Computed values

When CrNb₄Si₃ (space group I4/mcm, no. 140) is calculated with r2SCAN meta-GGA, the unit cell volume (32 atoms) is 489.9 Å³.